vdW-DF2 run on RaSr2Se3 [P-3m1] finished: cell volume V = 215.9 Å³, number of formula units Z = 1
r2SCAN run on K₂SnCl₄ (potassium tetrachlorostannate(II)) [Cc, monoclinic] finished: cell volume V = 826.0 Å³, number of formula units Z = 4
PBE run on Cu₃NiAl₄ [R3, rhombohedral] finished: cell volume V (hexagonal axes, 24 atoms) = 321.2 Å³, volume per atom = 13.39 Å³
PBEsol run on CaPdAgPb₂ [I-4m2, tetragonal] finished: cell volume V (10 atoms) = 251.2 Å³
r²SCAN+rVV10 run on C₄H₁₂Cl₂CuN₂₀ [P4nc, tetragonal] finished: cell volume V (Z = 2) = 767.5 Å³
r2SCAN run on MgCd(NO₂)₄·2H₂O [C2/c, monoclinic] finished: cell volume V = 943.2 Å³, number of atoms in the cell = 80, volume per atom = 11.79 Å³
PBE run on Li₃AgCl₄ [R-3m, rhombohedral] finished: cell volume V (hexagonal axes, 24 atoms) = 445.0 Å³, volume per atom = 18.54 Å³
MACE-MPA-0 (machine-learned potential) run on Ni₃RhAl₆ [Amm2, orthorhombic] finished: cell volume V = 260.3 Å³, number of atoms in the cell = 20, volume per atom = 13.01 Å³
r2SCAN run on Au₂SnBi [Pmma, orthorhombic] finished: cell volume V (8 atoms) = 196.2 Å³, volume per atom = 24.52 Å³
PBEsol run on Sr₂CdNBi [P4/mmm, tetragonal] finished: cell volume V = 123.8 Å³, number of atoms in the cell = 5
LDA run on In₂Al₂BAs₅ [Cm, monoclinic] finished: cell volume V (20 atoms) = 442.1 Å³, volume per atom = 22.10 Å³
optB88-vdW run on LaTi₂Al₄ [I4/mmm, tetragonal] finished: cell volume V = 271.2 Å³, number of formula units Z = 2
HISS run on NbNi₂Si₂ [Fmmm, orthorhombic] finished: cell volume V = 249.5 Å³, number of formula units Z = 4, volume per atom = 12.48 Å³
r2SCAN run on Cd₂ZnSe₃ [Imm2, orthorhombic] finished: cell volume V (Z = 2) = 319.8 Å³
r2SCAN run on La₂Sb₃Te [P4mm, tetragonal] finished: cell volume V (Z = 1) = 188.8 Å³
PBE run on Mo₂WSn₆ [C222, orthorhombic] finished: cell volume V = 358.4 Å³, number of atoms in the cell = 18